Task: estimate the r2SCAN result for CoGa₂Se₄ in I4̄.
Answer: E_hull 0.0 meV/atom, cohesive energy (E_coh) 3.54 eV/atom and mass density 5.10 g/cm3